DFT results

crystal  symmetry  theory  remark  result
trigonal In$_3$STe$_2$  No. 164  PBE  -  unit cell volume (6 atoms) 167.2 Å³; volume per atom 27.86 Å³
Ca2ZnAsSb  Cmc21  r2SCAN  -  unit cell volume 522.1 Å³; number of formula units Z 4; volume per atom 26.10 Å³
L12 TiCo$_3$  -  PET-OMat-S (machine-learned potential)  -  unit cell volume 45.64 Å³; number of atoms in the cell 4
Ca3PCl3  Pm-3m  r2SCAN+rVV10  -  unit cell volume 180.8 Å³; number of atoms in the cell 7; volume per atom 25.83 Å³
tetragonal Au$_2$CdSiTe$_4$  No. 121  HSE06  -  unit cell volume 492.7 Å³; number of formula units Z 2
monoclinic LiZr$_2$S$_4$ (lithium zirconium sulfide)  No. 12  PBEsol  -  unit cell volume (14 atoms) 274.8 Å³
Ni2Au  P4/nmm  r2SCAN  -  unit cell volume 155.3 Å³; number of formula units Z 4
tetragonal Si$_5$C$_3$Ge$_2$  No. 119  MACE-MPA-0 (machine-learned potential)  doubtful: it relaxed to a cell whose proportions differ from the given one's by over 8%  unit cell volume 279.6 Å³; number of atoms in the cell 20
tetragonal ordered Ba$_{0.5}$Sr$_{0.5}$TiO$_3$  No. 123  RPBE  -  unit cell volume 129.1 Å³; number of atoms in the cell 10
tetragonal ScNaTe$_2$ (scandium sodium telluride)  No. 113  AM05  -  unit cell volume (8 atoms) 226.1 Å³
trigonal Ge$_7$C  No. 156  PBE  -  unit cell volume 168.1 Å³; number of formula units Z 1
BaHfS3  P63/mmc  PBE  -  unit cell volume (Z = 2) 256.8 Å³
PdCu2Ag  Fm-3m  r2SCAN  -  unit cell volume (16 atoms) 219.8 Å³; volume per atom 13.74 Å³
SrCuS2O6  P21  HSE06  -  unit cell volume (Z = 8) 1114 Å³
MnSe  P63/mmc  r2SCAN  -  unit cell volume 78.90 Å³; number of atoms in the cell 4
DyNi2Ga  Pnma  r2SCAN  -  unit cell volume (Z = 4) 251.7 Å³
trigonal PbV$_2$O$_6$ (lead vanadium oxide)  No. 162  r2SCAN  -  unit cell volume (9 atoms) 114.1 Å³
cubic ordered Si$_{0.5}$Sn$_{0.5}$  No. 221  PET-MAD-S 1.6 (machine-learned potential)  -  unit cell volume (2 atoms) 41.61 Å³; volume per atom 20.80 Å³
cubic FeCo$_2$Zn intermetallic  No. 225  r2SCAN  -  unit cell volume (16 atoms) 182.2 Å³; volume per atom 11.39 Å³
tetragonal ordered Zr$_{0.75}$Ti$_{0.25}$PtPd$_2$  No. 139  HSE06  -  unit cell volume (32 atoms) 501.1 Å³
orthorhombic TaMoSi (tantalum molybdenum silicide)  No. 69  PBEsol  -  unit cell volume 360.4 Å³; number of formula units Z 8
3R-GaSe  -  PBEsol+D3(BJ)  -  unit cell volume (hexagonal axes, 12 atoms) 277.4 Å³
TaNbAsP  Imm2  PET-OMAD-S (machine-learned potential)  -  unit cell volume (8 atoms) 130.4 Å³; volume per atom 16.30 Å³
hexagonal Ba$_2$FeTe$_3$ (barium iron telluride)  No. 174  PBEsol  -  unit cell volume (Z = 1) 285.7 Å³
monoclinic ordered Sn$_{2.5}$Si$_{0.5}$C$_2$  No. 8  PET-MAD-S 1.6 (machine-learned potential)  -  unit cell volume (20 atoms) 348.8 Å³
monoclinic ordered GeTe$_{0.75}$S$_{0.25}$  No. 13  r2SCAN+rVV10  -  unit cell volume 411.2 Å³; number of atoms in the cell 16
CaHg5Zn2S8  P-42m  r2SCAN  -  unit cell volume 395.5 Å³; number of formula units Z 1
orthorhombic Hf$_2$Pt$_2$GaBi intermetallic  No. 43  r2SCAN  -  unit cell volume 1006 Å³; number of formula units Z 8
orthorhombic tridymite (SiO$_2$)  No. 20  r2SCAN  -  unit cell volume (Z = 8) 358.6 Å³; volume per atom 14.94 Å³
tetragonal CoSn$_2$ intermetallic  No. 140  PBEsol  -  unit cell volume (12 atoms) 212.8 Å³; volume per atom 17.74 Å³
monoclinic Mg$_2$AsP$_3$  No. 5  TPSS  -  unit cell volume 266.8 Å³; number of formula units Z 2
LuOs2Si2  I4/mmm  PBEsol  -  unit cell volume 160.5 Å³; number of formula units Z 2; volume per atom 16.05 Å³